Calculated properties

BaSiS3 (P63/mmc, #194) by time-dependent r2SCAN → main EELS peak energy (TDDFT) 23.9 eV
wurtzite HgS by revPBE (remark: doubtful: it includes the strain energy of another functional's geometry) → total energy per atom referenced to the zinc-blende (B3) structure 3.69 meV atom⁻¹
KBaP (F-43m, #216) by r2SCAN+rVV10, averaged at 300 K → average hole effective mass 1.71 mₑ
Cd2Mn3O8 (R-3m, #166) by DFT-PBEsol → net magnetization 0.0 μB per atom
K3TlF4 (Pm-3m, #221) by r2SCAN with spin-orbit coupling → r2SCAN spin splitting at the valence band maximum 0.000 meV, valence-band-edge Rashba constant calculated with r²SCAN 0.00 eV Å, CBM spin splitting (r2SCAN) 0.000 meV, r2SCAN Rashba coefficient α_R at the CBM 0.00 eV Å, valley splitting at the valence band maximum (r2SCAN) 0.000 meV
CoC2N2S2 (C2/m), sheet, 1 layer by rev-vdW-DF2 → energy of cleavage 0.3 J/m2
AlB2-type LuB2 (P6/mmm, #191) by DFT-PBEsol → unit-cell parameter a 3.212 Å, lattice constant c 3.647 Å, density 10.02 g/cm³, mean nearest-neighbour (NN) spacing 2.103 Å [observed: a = 3.246, c = 3.704 Å (hexagonal), density 9.76 g/cm³ (hexagonal)]
rutile HfO2 (P42/mnm, #136) by GW (G₀W₀@PBE) → theoretical E_gap 5.5 eV [observed: HfO2 (phase not stated): band gap 5.65 eV (indirect)]
Sc2Ti5B6N4 (R-3m, #166) by DFT-PBE → heat of formation -1.4 eV atom⁻¹
CdS (P63/mmc, #194) by DFT-PBEsol → density 5.973 g/cm³, mean nearest-neighbour (NN) spacing 2.719 Å, unit-cell parameter a 3.815 Å, lattice constant c 6.374 Å, d_min(Cd–any atom) 2.719 Å [observed: CdS (phase not stated): density 4.82 g/cm³ (single crystal, hexagonal, class 6mm)]
Cs2HfF6 (Fm-3m, #225) by DFT-r2SCAN → electronic dielectric permittivity ε_el (r2SCAN meta-GGA) 2.06
PtNi6 (C2/m, #12), AFM, alternating (010) planes by DFT-PBEsol → net magnetization 0.0 μB per atom
LiMnRhO4 (Imma, #74) by r2SCAN+U+rVV10 → heat of formation -1.7 eV atom⁻¹
Ti2Ta2Si3Ge (Pm, #6), In_Ge center, 1/4 substitution by DFT-r2SCAN → density of states N(E) averaged over approximately E_F ± 0.4 eV 0.553 states/eV per atom
HfTi2S6 (P21/m, #11) by DFT-HSE06 → theoretical smallest direct band-gap energy E_g,dir 1.12 eV
Sr3CrSbO3 (P63/m, #176), double counting: following, kelvin: 600 by PBEsol+DMFT at 600 K → magnetic-ion contribution to the states at the poorer edge of the DMFT gap (0 if there is no gap or a wide band sets it) 0.0 %